Experiment gives W2C (phase not stated) a Young's modulus of 422 GPa. PBEsol predicts that ditungsten carbide (Pbcn, No. 60) has a shear modulus of 180 GPa and an elastic modulus of 462 GPa. r2SCAN predicts that IrCoV (P63/mmc, No. 194) has a shear modulus of 146 GPa, an elastic modulus of 369 GPa, a Poisson's ratio ν of 0.27, a theoretical density of 13.4 g/cm^3, a bulk modulus B of 263 GPa and a universal anisotropy index A^U of 0.30. r2SCAN gives Sn2CuMg3Y3 (P-62m, No. 189) a shear modulus of 42.6 GPa, an elastic modulus of 105 GPa, a Poisson's ratio ν of 0.23, a theoretical density of 4.97 g/cm^3, a bulk modulus B of 65.0 GPa and a universal anisotropy index A^U of 1.0. r2SCAN predicts that Ag5CuY6 (Immm, No. 71) has a shear modulus of 30.3 GPa, an elastic modulus of 79.7 GPa, a Poisson's ratio ν of 0.32, a theoretical density of 6.74 g/cm^3, a bulk modulus B of 72.5 GPa and a universal anisotropy index A^U of 0.10. r2SCAN gives ZrTi2B4C (R-3m) a shear modulus of 234 GPa and an elastic modulus of 536 GPa. r2SCAN gives PdMg2Ca8 (C2/m, No. 12) a shear modulus of 10.0 GPa, an elastic modulus of 26.2 GPa, a Poisson's ratio ν of 0.31, a theoretical density of 2.08 g/cm^3, a bulk modulus B of 23.1 GPa and a universal anisotropy index A^U of 0.81. r2SCAN gives La4CuSi3 (Pmm2) a shear modulus of 31.7 GPa, an elastic modulus of 80.7 GPa, a Poisson's ratio ν of 0.27, a theoretical density of 5.61 g/cm^3, a bulk modulus B of 59.4 GPa and a universal anisotropy index A^U of 0.54. r2SCAN predicts that RhV2C (P63/mmc, No. 194) has a shear modulus of 112 GPa and an elastic modulus of 294 GPa. r²SCAN+D4 predicts that V3SbTe2 (Cmcm, No. 63) has a shear modulus of 43 GPa and an elastic modulus of 108 GPa. r2SCAN gives Pd7MgAs2Te2 (I4/mmm, No. 139) a shear modulus of 37.9 GPa, an elastic modulus of 102 GPa, a Poisson's ratio ν of 0.34, a theoretical density of 8.53 g/cm^3, a bulk modulus B of 107 GPa and a universal anisotropy index A^U of 0.79. r2SCAN gives NaGaSiO4 (P63) a shear modulus of 35 GPa and an elastic modulus of 87 GPa. r2SCAN gives TlFe4Sb12 skutterudite a shear modulus of 52 GPa and an elastic modulus of 125 GPa.